Calculated properties

Q: What does r²SCAN+rVV10 give for CsMgScSe3 in P2_1/m?
A: The b-axis electron effective mass is 0.43 m₀, the electron m* (∥ a) is 2.1 m₀ and the conduction-band effective mass normal to the (001) plane is 15 m₀.